| Compound | Space group | Functional | Smallest interatomic separation [angstrom] |
|---|---|---|---|
| In5N2As2Sb | Cm | DFT-r2SCAN | 2.176 |